Formula & Space group & Functional & Result \\
\hline
Lu1 Mg2 & P6$_{3}$/mmc, hexagonal & MACE-MPA-0 (machine-learned potential) & conventional cell volume 152.2 Å³; number of atoms in the cell 6 \\
Cr1 Hg1 O6 Pb2 & Cmc2$_{1}$, orthorhombic & r²SCAN & conventional cell volume 675.6 Å³; number of atoms in the cell 40 \\
Ge1 Li4 Mg2 S8 Si3 Te4 & P1, triclinic & r²SCAN & unit cell volume 539.9 Å³; number of formula units Z 1 \\
Na2 O7 U2 & C2/m, monoclinic & r²SCAN & conventional cell volume 641.5 Å³; number of formula units Z 4 \\
O6 Sn1 Ti2 & Pca2$_{1}$, orthorhombic & r2SCAN+rVV10 & unit cell volume (72 atoms) 768.2 Å³; volume per atom 10.67 Å³ \\
Mg2 S3 Te1 Zn2 & Amm2, orthorhombic & PBE0+SOC & conventional cell volume 376.9 Å³; number of atoms in the cell 16 \\
Co1 Cu1 Ni1 & P4mm, tetragonal & HSE06 & unit-cell volume (Z = 2) 71.05 Å³ \\
Ca9 Cd4 O17 Sr4 & P4/mmm, tetragonal & r²SCAN & unit cell volume (Z = 1) 515.1 Å³ \\
Pt3Al & Pm-3m & LDA & volume of the unit cell (Z = 1) 57.21 Å³ \\
Mo1 W5 & Cmmm, orthorhombic & PET-MAD-S 1.6 (machine-learned potential) & volume of the conventional unit cell (Z = 2) 191.0 Å³ \\
O2 Ti1 & P6$_{2}$22, hexagonal & SevenNet-0 (machine-learned potential) & unit cell volume (Z = 3) 181.2 Å³; volume per atom 20.14 Å³ \\
I1 O1 P1 Sb2 & P4/nmm, tetragonal & SevenNet-0 (machine-learned potential) & cell volume V (10 atoms) 274.9 Å³; volume per atom 27.49 Å³ \\
w-BN & - & r2SCAN+D3(BJ) & conventional cell volume (Z = 2) 23.49 Å³ \\
Cd1 Pb4 S1 Te4 & R3m, rhombohedral & rev-vdW-DF2 & unit cell volume (hexagonal axes) 980.3 Å³; number of atoms in the cell 30 \\
Cl1 Cs1 F6 & R$\bar{3}$m, rhombohedral & SevenNet-0 (machine-learned potential) & unit-cell volume (hexagonal axes, 24 atoms) 477.2 Å³ \\
C4 Si1 Ta2 Zr1 & R3m, rhombohedral & r²SCAN & unit cell volume (hexagonal axes) 263.2 Å³; number of atoms in the cell 24; volume per atom 10.97 Å³ \\